DFT results

When RbTi₄O₈ [Cm, No. 8] is calculated with r2SCAN+U shifted to the HSE06 gap, the calculated excess of the optical onset over the energy gap is 0.18 eV, the energy at which direct absorption first reaches 10 per micrometre is 1.29 eV, the α_dir(589 nm) is 8.5 per μm and the photovoltaic efficiency limit of a 0.5 μm film from direct optical transitions is 24.8 %.
We ran r2SCAN+U shifted to the HSE06 gap on BiNiV₂O₈ [P-3m1, No. 164] and found that its calculated excess of the optical onset over the energy gap is 1.18 eV, its energy at which direct absorption first reaches 10 per micrometre is 2.44 eV, its α_dir(589 nm) is 0.88 per μm and its photovoltaic efficiency limit of a 0.5 μm film from direct optical transitions is 7.5 %.
We ran r2SCAN+rVV10 shifted to the HSE06 gap on Y₂GeCl₂ [R-3m, No. 166] and found that its calculated excess of the optical onset over the energy gap is 0.54 eV, its energy at which direct absorption first reaches 10 per micrometre is 1.05 eV, its α_dir(589 nm) is 38 per μm and its photovoltaic efficiency limit of a 0.5 μm film from direct optical transitions is 9.5 %.
We ran r2SCAN+rVV10 shifted to the HSE06 gap on La₂Se₂S [Ibam, No. 72] and found that its calculated excess of the optical onset over the energy gap is 1.42 eV, its energy at which direct absorption first reaches 10 per micrometre is 3.12 eV, its α_dir(589 nm) is 0.35 per μm and its photovoltaic efficiency limit of a 0.5 μm film from direct optical transitions is 6.4 %.